First-principles data

Zr₂Fe₃Sn (#194) by r2SCAN meta-GGA → volume 16.5 Å³ per atom
LaGdSiO₅ (#14) by r2SCAN meta-GGA → largest atomic moment 6.85 μB, magnetisation 0.00 T, lead of parallel spins over the best other order -3 meV per magnetic atom
TiPdCuIn (#216) by r2SCAN meta-GGA → formation energy -0.40 eV per atom
Nb₄O₅ (#137), (100) in-plane biaxial strain of +1.2% by vdW-DF-cx → density of states within about 0.4 eV of the Fermi level 0.345 states/eV per atom
RbCdAuS2 (Pcca) by r2SCAN+rVV10 shifted to the HSE06 gap → refractive index at 589 nm (along a) 2.32, refractive index at 589 nm (along b) 2.36, refractive index at 589 nm (along c) 2.35
Ca₃Nb₄O₁₂F₂ (#166) by r2SCAN meta-GGA → electron effective mass 0.83 electron masses
beta-Ga2O3 (C2/m), S on O's site next to a vacancy of O by PBE0 → transition level above valence band (+4/+2) 1.50 eV, transition level above valence band (+2/0) 3.38 eV
LiY₂NbO₆ (#14) by r2SCAN shifted to the HSE06 gap → refractive index at 589 nm (at 6° from c) 2.06, refractive index at 589 nm (along b) 2.11, refractive index at 589 nm (nearly perpendicular to the bc plane) 2.12
SrBi₂HfS₅O (#1) by BEEF-vdW (remark: doubtful: it includes the strain energy of another functional's geometry) → energy of mixing from SrBi2HfO6 and SrBi2HfS6 in the R3 structure -18.01 meV/atom
Mn₁₀Ge₃Si₃ (#189) by r2SCAN meta-GGA → site moments (Ge) -0.16 μB, site moments (Si) -0.19 μB
Al₇S₁₀ (#155), (101̄0) face, top layer S (out of Al₃S), then a half-occupied layer of S, Al (out of AlS), AlS₂, S, S (out of AlS), a half-occupied layer of S, 3 Al (out of Al₃S) and S by r2SCAN meta-GGA → surface energy 0.31 J/m²
B2 RuAl (Pm-3m), +0.75% biaxial strain in the (110) plane by DFT (PBEsol) → lowest optical phonon at the zone centre (negative if imaginary) 306.3 cm⁻¹
TiPt6Pd (P4/mmm), at 15 GPa by EAM (force field) (remark: without LO-TO splitting) → highest zone-center phonon 276 cm⁻¹
RhAg₄Zn₅ (#123) by r2SCAN meta-GGA → volume 15.1 Å³ per atom
SrCa7Mn7TiO22 (Cm) by r2SCAN+U → nearest neighbours (Ti–O) 1.74 Å, nearest neighbours (Mn–O) 1.88 Å, nearest neighbours (Ca–O) 2.29 Å, nearest neighbours (Sr–O) 2.50 Å
CaIn₂BaCl₆ (#146) by DFT (PBEsol) → hole mass (harmonic mean over directions) 3.290 m_e